Computed values

1. CuGaGeSiAs2P2 (space group P1): r²SCAN with the gap of HSE06, with independent particles highest principal refractive index at 1550 nm 3.58